DFT results

| compound | symmetry | case | method | remark | result |
|---|---|---|---|---|---|
| Ru3PtAl4 | Pmmm | - | MACE-MPA-0 (machine-learned potential) | - | minimum optical phonon frequency ω_min at the Γ point (imaginary modes negative) 99.27 1/cm |
| AgLa₃Mg₂ | P4/mmm | - | GGA-PBEsol | - | minimum optical phonon frequency ω_min at the Γ point (imaginary modes negative) 57.41 1/cm; phonon-limited basal-plane resistivity at 300 K 76.50 micro-ohm cm; c-axis ρe-ph at 300 K 92.32 micro-ohm cm; λep 0.701; electronic mean free path at T = 300 K 2.495 nm |
| LiO₃Ru | P2₁/m | - | SevenNet-0 (machine-learned potential) | - | minimum optical phonon frequency ω_min at the Γ point (imaginary modes negative) 58.48 1/cm |
| C₂GeV₄Zn | P-6m2 | - | GGA-PBEsol | - | minimum optical phonon frequency ω_min at the Γ point (imaginary modes negative) 100.8 1/cm; phonon-limited basal-plane resistivity at 300 K 34.15 micro-ohm cm; c-axis ρe-ph at 300 K 102.1 micro-ohm cm; λep 0.320; electronic mean free path at T = 300 K 4.341 nm |
| ScInN2 | P4/nmm | - | r²SCAN+D3(BJ) | - | minimum optical phonon frequency ω_min at the Γ point (imaginary modes negative) 120.0 1/cm |
| BiGaO₄ | Cmmm | - | HISS | doubtful | minimum optical phonon frequency ω_min at the Γ point (imaginary modes negative) 135.8 1/cm |
| AlCuNi | Cmcm | -1.2% biaxial strain in the (010) plane | r²SCAN | - | minimum optical phonon frequency ω_min at the Γ point (imaginary modes negative) 85.11 1/cm |
| AgGe₃Sr | I4mm | - | HSE | - | minimum optical phonon frequency ω_min at the Γ point (imaginary modes negative) 70.00 1/cm |
| AlB2-type B₂V | P6/mmm | - | DFT-LDA | - | minimum optical phonon frequency ω_min at the Γ point (imaginary modes negative) 496.4 1/cm |
| Ti4W5 | I4/mmm | - | MACE-MPA-0 (machine-learned potential) | - | minimum optical phonon frequency ω_min at the Γ point (imaginary modes negative) 105.0 1/cm |
| Au₂HfPt | P4/mmm | - | GGA-PBEsol | - | minimum optical phonon frequency ω_min at the Γ point (imaginary modes negative) 46.28 1/cm |
| Ti3MoCuNi | I4/mmm | -1% biaxial strain in the (110) plane | r²SCAN | - | minimum optical phonon frequency ω_min at the Γ point (imaginary modes negative) -54.89 1/cm |